{"compound": "LaGaAl", "space_group": "#187", "method": "DFT-PBEsol", "total spin moment [μB per formula unit]": 0.00}
{"compound": "Sr3Ti4Mn2O15", "space_group": "C2/m", "method": "DFT-r2SCAN", "remark": "another spin order may be lower", "magnetic moment per formula unit [μB]": 6.0}
{"compound": "MgIr8Al7", "space_group": "#166", "method": "DFT-r2SCAN", "net magnetic moment [μB per formula unit]": 0.00}
{"compound": "Li2PdGe", "space_group": "Fm-3m", "method": "DFT-r2SCAN", "magnetic moment per formula unit [μB]": 0.00}
{"compound": "Tl2BaO2", "space_group": "#166", "method": "rev-vdW-DF2", "magnetic moment per formula unit [μB]": 0.00}
{"compound": "ZrGa2", "space_group": "#63", "method": "DFT-r2SCAN", "net moment per formula unit [μB]": 0.00}
{"compound": "Pb2Bi2NiTi3O12", "space_group": "#1", "method": "r2SCAN+U", "total magnetic moment [μB/formula unit]": 0.00}
{"compound": "Y2Ir2Zn", "space_group": "#71", "method": "revTPSS", "magnetic moment [μB per formula unit]": 0.00}
{"compound": "Na6SbF12", "space_group": "#148", "method": "DFT-r2SCAN", "magnetic moment [μB per formula unit]": 1.00}
{"compound": "Sr3Ca2PtCd2", "space_group": "#69", "method": "DFT-r2SCAN", "magnetic moment [μB/formula unit]": 0.00}
{"compound": "Rb2Ni2Ge2O7", "space_group": "P-31m", "method": "DFT-r2SCAN", "magnetic moment per formula unit [μB]": 0.00}
{"compound": "LaSc3Si3", "space_group": "#9", "method": "DFT-r2SCAN", "remark": "the magnetic order is undecided", "magnetic moment [μB/formula unit]": 0.37}
{"compound": "VCo3Be2", "space_group": "#51", "method": "DFT-r2SCAN", "net magnetic moment [μB/formula unit]": 0.00}
{"compound": "cubic perovskite KFeF3", "method": "DFT-r2SCAN", "net moment per formula unit [μB]": 0.00}
{"compound": "MoFe3", "space_group": "#63", "method": "DFT-PBEsol", "remark": "another spin order may be lower", "total magnetic moment [μB per formula unit]": 5.24}
{"compound": "IrTeBr", "space_group": "#12", "method": "r2SCAN+D4", "net moment per formula unit [μB]": 0.00}
{"compound": "HfCo5Al4", "space_group": "#123", "method": "DFT-r2SCAN", "magnetic moment [μB per formula unit]": 0.00}
{"compound": "Li2CaH4", "space_group": "#63", "method": "DFT-r2SCAN", "total spin moment per formula unit [μB]": 0.00}
{"compound": "Ti2Nb3CrN6", "space_group": "#156", "method": "rev-vdW-DF2", "remark": "another spin order may be lower", "magnetic moment per formula unit [μB]": 2.10}
{"compound": "Er2MgNi2", "space_group": "#148", "method": "DFT-r2SCAN", "remark": "4f moments left out", "net magnetic moment [μB per formula unit]": 0.00}
{"compound": "KCo2PdCl8", "space_group": "P-1", "method": "r2SCAN+U+rVV10", "total magnetic moment [μB/formula unit]": 5.00}
{"compound": "YNbF6", "space_group": "#132", "method": "DFT-r2SCAN", "remark": "the magnetic order is undecided", "total spin moment per formula unit [μB]": 0.00}
{"compound": "MnPtNi2", "space_group": "I-4m2", "method": "DFT-HSE06", "remark": "other calculations of this phase find no net moment", "total spin moment [μB per formula unit]": 6.27}
{"compound": "PtS2", "space_group": "#12", "method": "r2SCAN+D4", "total magnetic moment [μB/formula unit]": 0.00}